LaY3LuP5 (Cm); MACE-MPA-0 (machine-learned potential); volume of the unit cell: 468.2 Å³; number of formula units Z: 2
Pt5Ni2 (I4/mmm); HSE06 (remark: doubtful: the cells may be in different spin or electronic states, so their differences needn't come from the stated change); cell volume V: 198.6 Å³; number of atoms in the cell: 14; volume per atom: 14.19 Å³
1:2 ordered perovskite Ba3MgNb2O9; r2SCAN; volume of the unit cell (Z = 1): 205.7 Å³; volume per atom: 13.71 Å³
Ga2GeS (Pna21); r2SCAN; cell volume V: 353.4 Å³; number of atoms in the cell: 16; volume per atom: 22.09 Å³